Computed values

PBEsol run on Mo3Nb [Cmmm] finished: frequency of the lowest Γ-point optical mode (negative values denote imaginary frequencies) = 108.9 cm^-1, average linear thermal expansion coefficient at 300 K = 5.117 ppm/°C, thermodynamic Grüneisen parameter γth at 300 K = 1.590, constant-pressure heat capacity at 300 K = 94.64 J/(mol K), entropy S at T = 298.15 K = 114.16 J/(mol K)
PET-OMat, quasi-harmonic to first order, at constant pressure (on a structure that the potential relaxed and DFT didn't) run on LaBC5 [C2221] finished: Cp at 300 K (MLIP) = 86.1 J/(mol K)
PBEsol, quasi-harmonic to first order, at constant pressure run on B3 magnesium selenide (MgSe) finished: PBEsol specific heat at constant pressure at 300 K = 46.2 J/(mol K); vs experiment: MgSe (rock salt, Fm-3m): heat capacity 47.98 J/(mol K) (298 K)
PET-OMAD-S (machine-learned potential) run on rock-salt CaSe [Fm-3m], at 4 GPa finished: average linear thermal expansion coefficient at 300 K = 11.35 ppm/°C, thermodynamic Grüneisen parameter γth at 300 K = 1.381, constant-pressure heat capacity at 300 K = 47.74 J/(mol K), entropy S at T = 298.15 K = 65.88 J/(mol K); vs experiment: CaSe (Fm-3m) at ambient pressure: heat capacity 11.5 cal/(mol K) (298.15 K), standard entropy 67 J/(mol K) (single crystal, 298 K)
PET-OMAD-S (machine-learned potential) run on marcasite-type iron diphosphide (FeP2) finished: frequency of the lowest Γ-point optical mode (negative values denote imaginary frequencies) = 186.8 cm^-1, average linear thermal expansion coefficient at 300 K = 5.565 ppm/°C, thermodynamic Grüneisen parameter γth at 300 K = 1.091, constant-pressure heat capacity at 300 K = 61.29 J/(mol K), entropy S at T = 298.15 K = 53.40 J/(mol K)
PET-OMAD-S (machine-learned potential) run on Mg2BaSb2 [P-3m1] finished: entropy S at T = 298.15 K = 198.60 J/(mol K)
PBEsol, harmonic run on TiNiSi-type SnPtLa, element: Sn finished: ω_upper/ω_lower for the first phonon band gap (PBEsol, 1 if none) = 1.08, phonon zero-point energy (ZPE) with the PBEsol functional = 19.1 meV/atom, phonon entropy at 298 K calculated with the PBEsol functional = 134.7 J/(mol K), mean vibration frequency ⟨ω⟩ of tin atoms with the PBEsol functional = 129 cm^-1, PBEsol average force constant of tin = 130 N/m, 1D u_rms (Sn, 0 K, PBEsol) = 0.0366 angstrom
PET-OMAD-S (machine-learned potential) run on InAlP2 [P3m1] finished: frequency of the lowest Γ-point optical mode (negative values denote imaginary frequencies) = 69.61 cm^-1, average linear thermal expansion coefficient at 300 K = 3.263 ppm/°C, in-plane (⊥ c) coefficient of linear thermal expansion at 300 K = 4.334 ppm/°C, linear thermal expansion coefficient parallel to the c axis at 300 K = 1.121 ppm/°C, thermodynamic Grüneisen parameter γth at 300 K = 0.453, constant-pressure heat capacity at 300 K = 87.20 J/(mol K)